{"compound": "Rh8Sn intermetallic", "space_group": "I4/mmm", "method": "DFT (r2SCAN)", "volume of the unit cell (Z = 2) [Å³]": 258.4, "volume per atom [Å³]": 14.36}
{"compound": "orthorhombic LaScO3", "space_group": "Pnma", "method": "PET-OMat-S (machine-learned potential)", "volume of the conventional unit cell (Z = 4) [Å³]": 271.4}
{"compound": "potassium lithium mercury fluoride KLiHgF6", "space_group": "P312", "method": "HSEsol", "conventional cell volume [Å³]": 142.7, "number of atoms in the cell": 9, "volume per atom [Å³]": 15.85}
{"compound": "tantalum tungsten carbide TaW2C2", "space_group": "R-3m", "method": "DFT (r2SCAN)", "conventional cell volume (hexagonal axes, 15 atoms) [Å³]": 179.4}
{"compound": "Li2MgC2O6", "space_group": "R-3", "method": "rSCAN", "volume of the unit cell (hexagonal axes, 33 atoms) [Å³]": 295.4}
{"compound": "TaCo3Al2", "space_group": "P4/mmm", "method": "DFT (r2SCAN)", "cell volume [Å³]": 72.66, "number of atoms in the cell": 6}
{"compound": "zirconium nitride Zr2N", "space_group": "P-3m1", "method": "MACE-MPA-0 (machine-learned potential)", "unit cell volume (3 atoms) [Å³]": 49.06}
{"compound": "Al4NAs2P", "space_group": "P3m1", "method": "SCAN+rVV10", "unit-cell volume [Å³]": 149.9, "number of atoms in the cell": 8}
{"compound": "sodium fluoride NaF", "space_group": "Pm-3m", "method": "DFT (LDA)", "volume of the unit cell [Å³]": 20.77, "number of atoms in the cell": 2}
{"compound": "MgGa2N2", "space_group": "P3m1", "method": "DFT (r2SCAN)", "unit-cell volume [Å³]": 63.75, "number of formula units Z": 1, "volume per atom [Å³]": 12.75}
{"compound": "TmAu4 intermetallic", "space_group": "I4/m", "method": "DFT (r2SCAN)", "unit cell volume [Å³]": 186.3, "number of formula units Z": 2, "volume per atom [Å³]": 18.63}
{"compound": "gadolinium oxide Gd2O3", "space_group": "Ia-3", "method": "hybrid DFT (HSE06)", "unit-cell volume [Å³]": 1260, "number of formula units Z": 16}
{"compound": "BaC2O4", "space_group": "P-1", "method": "DFT (r2SCAN)", "volume of the conventional unit cell (14 atoms) [Å³]": 200.9}
{"compound": "TaRuCu2Pt2 intermetallic", "space_group": "Imm2", "method": "MACE-MPA-0 (machine-learned potential)", "conventional cell volume (Z = 2) [Å³]": 174.4}
{"compound": "actinium nickel fluoride AcNiF6", "space_group": "P-1", "method": "r²SCAN+U", "cell volume (8 atoms) [Å³]": 98.80, "volume per atom [Å³]": 12.35}
{"compound": "titanium zirconium tungsten silicide TiZrW2Si2", "space_group": "I4mm", "method": "DFT (PBEsol)", "volume of the unit cell [Å³]": 194.7, "number of formula units Z": 2}
{"compound": "strontium sulfide SrS", "space_group": "P6_3/mmc", "method": "DFT (PBEsol)", "volume of the unit cell (Z = 2) [Å³]": 108.1}
{"compound": "indium aluminum telluride InAlTe2", "space_group": "I4/mcm", "method": "r²SCAN+rVV10", "volume of the unit cell [Å³]": 484.8, "number of formula units Z": 4}
{"compound": "D024 TiPd3", "space_group": "P6_3/mmc", "method": "BLYP", "cell volume V [Å³]": 254.6, "number of atoms in the cell": 16}
{"compound": "fcc Al", "method": "DFT (PBEsol)", "unit cell volume [Å³]": 64.33, "number of atoms in the cell": 4}
{"compound": "zinc beryllium telluride ZnBe3Te4", "space_group": "I-42m", "method": "DFT (r2SCAN)", "unit-cell volume (Z = 2) [Å³]": 384.3}
{"compound": "ordered In0.8Al0.2Sb", "space_group": "R3m", "method": "DFT (PBE)", "unit cell volume (hexagonal axes, 30 atoms) [Å³]": 1055, "volume per atom [Å³]": 35.17}
{"compound": "AgSbOSe", "space_group": "P3m1", "method": "DFT (PBEsol)", "cell volume (12 atoms) [Å³]": 237.4}
{"compound": "SrZnIn2Sn intermetallic", "space_group": "I4mm", "method": "r²SCAN+rVV10", "unit cell volume [Å³]": 261.0, "number of atoms in the cell": 10, "volume per atom [Å³]": 26.10}